Calculated properties

trigonal MnSnTeO6 [No. 163], at a temperature of 600 K by r²SCAN+U -> 3rd-order/2nd-order force ratio in percent for thermal displacements with classical statistics 18, 100 × τ_4ph⁻¹/τ_total⁻¹ for heat-carrying modes 10, 100 × κ_C/(κ_P + κ_C) 9
monoclinic LiMnF4 [No. 14], at a temperature of 300 K by r²SCAN+U -> 3rd-order/2nd-order force ratio in percent for thermal displacements with classical statistics 19, 100 × τ_4ph⁻¹/τ_total⁻¹ for heat-carrying modes 14, 100 × κ_C/(κ_P + κ_C) 16
rhombohedral LiCa3RuO6 [No. 167], at a temperature of 300 K by r2SCAN -> 3rd-order/2nd-order force ratio in percent for thermal displacements with classical statistics 16, 100 × τ_4ph⁻¹/τ_total⁻¹ for heat-carrying modes 14, 100 × κ_C/(κ_P + κ_C) 19
trigonal Ca2Al2Se5 [No. 164], at a temperature of 600 K by r²SCAN+rVV10 -> 3rd-order/2nd-order force ratio in percent for thermal displacements with classical statistics 27, 100 × τ_4ph⁻¹/τ_total⁻¹ for heat-carrying modes 15, 100 × κ_C/(κ_P + κ_C) 4
orthorhombic Ag2AlF5 [No. 71], at a temperature of 300 K by r2SCAN -> 3rd-order/2nd-order force ratio in percent for thermal displacements with classical statistics 19, 100 × τ_4ph⁻¹/τ_total⁻¹ for heat-carrying modes 20, 100 × κ_C/(κ_P + κ_C) 19
Pt2CrSe6 [C2/m], at 600 K by r²SCAN+rVV10 -> 3rd-order/2nd-order force ratio in percent for thermal displacements with classical statistics 24, 100 × τ_4ph⁻¹/τ_total⁻¹ for heat-carrying modes 13, 100 × κ_C/(κ_P + κ_C) 2
monoclinic Sr3ZnCoO6 [No. 15], at a temperature of 300 K by r²SCAN+U -> 3rd-order/2nd-order force ratio in percent for thermal displacements with classical statistics 14, 100 × τ_4ph⁻¹/τ_total⁻¹ for heat-carrying modes 7, 100 × κ_C/(κ_P + κ_C) 14
cubic Fe2O3 [No. 206], at a temperature of 300 K by r²SCAN+U -> 3rd-order/2nd-order force ratio in percent for thermal displacements with classical statistics 15, 100 × τ_4ph⁻¹/τ_total⁻¹ for heat-carrying modes 3, 100 × κ_C/(κ_P + κ_C) 13
monoclinic WAl4 [No. 8], at a temperature of 300 K by r2SCAN -> 3rd-order/2nd-order force ratio in percent for thermal displacements with classical statistics 14, 100 × τ_4ph⁻¹/τ_total⁻¹ for heat-carrying modes 4, 100 × κ_C/(κ_P + κ_C) 7
orthorhombic La2GaSbO7 [No. 74], at a temperature of 300 K by r2SCAN -> 3rd-order/2nd-order force ratio in percent for thermal displacements with classical statistics 14, 100 × τ_4ph⁻¹/τ_total⁻¹ for heat-carrying modes 10, 100 × κ_C/(κ_P + κ_C) 16
hexagonal Li2B10H10 [No. 181], at a temperature of 300 K by r2SCAN -> 3rd-order/2nd-order force ratio in percent for thermal displacements with classical statistics 16
ilmenite NaSbO3 [No. 148], at a temperature of 600 K by r2SCAN -> 3rd-order/2nd-order force ratio in percent for thermal displacements with classical statistics 19, 100 × τ_4ph⁻¹/τ_total⁻¹ for heat-carrying modes 14, 100 × κ_C/(κ_P + κ_C) 8
tetragonal K2PtBr4 [No. 123], at a temperature of 300 K by r²SCAN+rVV10 -> 3rd-order/2nd-order force ratio in percent for thermal displacements with classical statistics 25, 100 × τ_4ph⁻¹/τ_total⁻¹ for heat-carrying modes 15, 100 × κ_C/(κ_P + κ_C) 14
rhombohedral Ba2Mg(BO3)2 [No. 166], at a temperature of 600 K by r2SCAN -> 3rd-order/2nd-order force ratio in percent for thermal displacements with classical statistics 20, 100 × τ_4ph⁻¹/τ_total⁻¹ for heat-carrying modes 32, 100 × κ_C/(κ_P + κ_C) 30
tetragonal MgInAlSe4 [No. 82], at a temperature of 600 K by r²SCAN+rVV10 -> 3rd-order/2nd-order force ratio in percent for thermal displacements with classical statistics 27, 100 × τ_4ph⁻¹/τ_total⁻¹ for heat-carrying modes 16, 100 × κ_C/(κ_P + κ_C) 3
cubic Na8TiAs4 [No. 227], at a temperature of 300 K by r2SCAN -> 3rd-order/2nd-order force ratio in percent for thermal displacements with classical statistics 22, 100 × τ_4ph⁻¹/τ_total⁻¹ for heat-carrying modes 10, 100 × κ_C/(κ_P + κ_C) 21